## Ti4C3Bi in P21/m
DFT (r2SCAN) results
unit cell volume (Z = 2): 242.1 Å³
volume per atom: 15.13 Å³

## Ag2SnTe2S in Cmc21
HSE06+D3 results
unit cell volume (Z = 4): 686.9 Å³

## LaBiAl2O6 in P4/nbm
DFT (PBEsol) results
unit cell volume (20 atoms): 216.0 Å³
volume per atom: 10.80 Å³

## Al3Co2 in P-3m1
optB88-vdW results
unit cell volume: 67.96 Å³
number of formula units Z: 1
volume per atom: 13.59 Å³

## GaAl5 in Cmmm
DFT (PBEsol) results
unit cell volume (12 atoms): 195.8 Å³
volume per atom: 16.31 Å³

## Mo2CoMgO8 in C2/m
PBE+U results
unit cell volume (48 atoms): 661.0 Å³
volume per atom: 13.77 Å³

## AlSc3N4 in I4/mmm
DFT (PBEsol) results
unit cell volume: 169.3 Å³
number of formula units Z: 2

## TiLa2CaP4 in P2/m
DFT (r2SCAN) results
unit cell volume: 186.9 Å³
number of atoms in the cell: 8
volume per atom: 23.37 Å³

## Al4NiPt3 in R3
DFT (PBE) results
unit cell volume (hexagonal axes, 24 atoms): 343.3 Å³

## Al2LuYO6 in P-3m1
DFT (PBE) results
unit cell volume (Z = 1): 116.3 Å³

## Li5Lu in C2/m
PET-OMAD-S (machine-learned potential) results
unit cell volume: 256.5 Å³
number of atoms in the cell: 12
volume per atom: 21.38 Å³

## MoTiN2 in P-3m1
DFT (PBE) results
unit cell volume: 39.60 Å³
number of formula units Z: 1
volume per atom: 9.900 Å³